a learned potential, harmonic, on a structure that the potential relaxed and DFT didn't run on CuAs2Cl (R3m, rhombohedral) finished: edge ratio ν_high/ν_low of the lowest-lying vibrational band gap predicted by an ML potential (1 for a gapless spectrum) = 1.08, zero-point energy from a machine-learned potential = 30.4 meV/atom, S_vib (298 K, MLIP) = 143.2 J/(mol K)
a learned potential, harmonic, on a structure that the potential relaxed and DFT didn't run on sodium hexafluoroantimonate (NaSbF6) (P312, trigonal) finished: edge ratio ν_high/ν_low of the lowest-lying vibrational band gap predicted by an ML potential (1 for a gapless spectrum) = 1.07, zero-point energy from a machine-learned potential = 56.2 meV/atom, S_vib (298 K, MLIP) = 208.8 J/(mol K)
a learned potential, harmonic, on a structure that the potential relaxed and DFT didn't run on RbKPb2O3 (R32) finished: edge ratio ν_high/ν_low of the lowest-lying vibrational band gap predicted by an ML potential (1 for a gapless spectrum) = 1.56, zero-point energy from a machine-learned potential = 35.9 meV/atom, S_vib (298 K, MLIP) = 257.6 J/(mol K)
a learned potential, harmonic, on a structure that the potential relaxed and DFT didn't run on trisodium phosphate (Na3PO4) (Pnma, orthorhombic) finished: edge ratio ν_high/ν_low of the lowest-lying vibrational band gap predicted by an ML potential (1 for a gapless spectrum) = 1.27, zero-point energy from a machine-learned potential = 72.8 meV/atom, S_vib (298 K, MLIP) = 175.2 J/(mol K); vs experiment: Na3PO4 (tetragonal, P-421c): standard entropy 173.8 J/(mol K) (298 K)
a learned potential, harmonic, on a structure that the potential relaxed and DFT didn't run on ZrPd2P2 (P-3m1, trigonal) finished: edge ratio ν_high/ν_low of the lowest-lying vibrational band gap predicted by an ML potential (1 for a gapless spectrum) = 1.36, zero-point energy from a machine-learned potential = 37.3 meV/atom, S_vib (298 K, MLIP) = 152.5 J/(mol K)
a learned potential, harmonic, on a structure that the potential relaxed and DFT didn't run on Re2Sb4O13 (P21/c) finished: edge ratio ν_high/ν_low of the lowest-lying vibrational band gap predicted by an ML potential (1 for a gapless spectrum) = 1.09, zero-point energy from a machine-learned potential = 64.5 meV/atom, S_vib (298 K, MLIP) = 498 J/(mol K)
PET-MAD, harmonic (on a structure that the potential relaxed and DFT didn't) run on CsAgO (Cmcm, orthorhombic), element: Cs finished: edge ratio ν_high/ν_low of the lowest-lying vibrational band gap predicted by an ML potential (1 for a gapless spectrum) = 1.1, zero-point energy from a machine-learned potential = 32.0 meV/atom, S_vib (298 K, MLIP) = 124.5 J/(mol K), constant-volume heat capacity C_V at 298 K (MLIP, harmonic approximation) = 68.1 J/(mol K), average vibrational frequency of Cs from a machine-learning potential = 59 cm^-1
PET-MAD, harmonic (on a structure that the potential relaxed and DFT didn't) run on BaCu (P63/mmc, hexagonal), element: Ba finished: edge ratio ν_high/ν_low of the lowest-lying vibrational band gap predicted by an ML potential (1 for a gapless spectrum) = 1, zero-point energy from a machine-learned potential = 16.4 meV/atom, S_vib (298 K, MLIP) = 97.0 J/(mol K), constant-volume heat capacity C_V at 298 K (MLIP, harmonic approximation) = 49.0 J/(mol K), average vibrational frequency of Ba from a machine-learning potential = 70 cm^-1
PET-OMat, harmonic (on a structure that the potential relaxed and DFT didn't) run on tantalum monohydride (TaH) (Cccm, orthorhombic), element: H finished: edge ratio ν_high/ν_low of the lowest-lying vibrational band gap predicted by an ML potential (1 for a gapless spectrum) = 5.15, zero-point energy from a machine-learned potential = 135.5 meV/atom, S_vib (298 K, MLIP) = 39.0 J/(mol K), constant-volume heat capacity C_V at 298 K (MLIP, harmonic approximation) = 25.8 J/(mol K), average vibrational frequency of H from a machine-learning potential = 1324 cm^-1, √⟨u²⟩ per Cartesian direction for H at T = 298 K (machine-learned force field) = 0.124 Å
PET-OMat, harmonic, on a structure that the potential relaxed and DFT didn't run on Li4Co5O10 (C2/m, monoclinic) finished: edge ratio ν_high/ν_low of the lowest-lying vibrational band gap predicted by an ML potential (1 for a gapless spectrum) = 1, zero-point energy from a machine-learned potential = 74.3 meV/atom, S_vib (298 K, MLIP) = 277 J/(mol K)
PET-MAD, harmonic, on a structure that the potential relaxed and DFT didn't run on NaGa3P2S2 (P-4m2, tetragonal), element: Na finished: edge ratio ν_high/ν_low of the lowest-lying vibrational band gap predicted by an ML potential (1 for a gapless spectrum) = 1.03, zero-point energy from a machine-learned potential = 42.0 meV/atom, S_vib (298 K, MLIP) = 224.0 J/(mol K), average vibrational frequency of Na from a machine-learning potential = 174 cm^-1, mean force constant of Na from a machine-learned potential = 47 N/m
PET-MAD, harmonic (on a structure that the potential relaxed and DFT didn't) run on Ta5Ni2Ge3 (P21/m, monoclinic) finished: edge ratio ν_high/ν_low of the lowest-lying vibrational band gap predicted by an ML potential (1 for a gapless spectrum) = 1.06, zero-point energy from a machine-learned potential = 31.1 meV/atom, S_vib (298 K, MLIP) = 334 J/(mol K), constant-volume heat capacity C_V at 298 K (MLIP, harmonic approximation) = 234 J/(mol K)